| Compound | Space group | Theory | Result |
|---|---|---|---|
| PbSi3C2Ge2 | Cmm2 | GGA-PBE | cell volume 277.8 Å³; number of atoms in the cell 16; volume per atom 17.36 Å³ |
| Mg4Cr3O13 | I-42m | GGA-PBE | cell volume 653.2 Å³; number of formula units Z 2; volume per atom 16.33 Å³ |
| Li2PbHgF8 | C2/m | r²SCAN | cell volume 317.0 Å³; number of atoms in the cell 24; volume per atom 13.21 Å³ |
| ZrMoN | P4/nmm | r²SCAN | cell volume 160.7 Å³; number of atoms in the cell 12 |
| BiSc4Te3 | I4/mmm | r²SCAN+rVV10 | cell volume (16 atoms) 408.8 Å³ |
| NaCuI6 | P-1 | HSE06 | cell volume 360.3 Å³; number of formula units Z 1 |
| ZnAl7 | Fm-3m | r²SCAN | cell volume 504.0 Å³; number of formula units Z 4 |
| ScB3N4 | P-43m | MACE-MPA-0 (machine-learned potential) | cell volume 62.36 Å³; number of atoms in the cell 8 |